- TlSe-type TlInS2 (I4/mcm): r2SCAN+rVV10 B/G 2.14, compressional wave velocity 3.02 km s⁻¹, transverse acoustic velocity 1.62 km s⁻¹, mean sound velocity v_m 1.81 km s⁻¹, θ_Debye 183 K, κ_ph,min 0.40 W m-1 K-1
- Co2Pt (Cmcm), -3.6% uniaxial strain along [100]: PBEsol volume 12 A^3/atom
- Li8AuCd3 (Cm): r2SCAN mean Li Bader volume 4.0 Å3, mean Au Bader volume 45.3 Å3, mean Cd Bader volume 44.0 Å3
- Na3Y(CO3)3 (Ama2): r2SCAN bulk elastic modulus 71 GPa
- CrSnO4 (C2/m): r2SCAN+SOC orbital moment μ_L of Cr for spins parallel to [0.40 0 1] -0.038 Bohr magnetons
- Si4GeSn3 (P2): HSE12s min. optical phonon freq. at Γ (imag. as negative) 63.55 cm⁻¹
- Ir5RhCo8 (C2): PBEsol theoretical density 15.12 g/cc, avg. NN distance r_NN 2.480 angstrom, lattice constant a 4.441 angstrom, unit cell dimension b 17.96 angstrom, unit cell dimension c 4.441 angstrom, angle β between the conventional lattice vectors a and c 107.9 °
- LiGaPo2 (I-42d): r2SCAN+rVV10 electron effective mass m* 0.14 m0